First-principles data

formula	space group	system	functional	energy relative to the P3m1 ordering with 33% unlike pairs [meV/atom]
InAlBAs3	P3m1	P3m1 ordering, 50% unlike pairs	r²SCAN	-36.01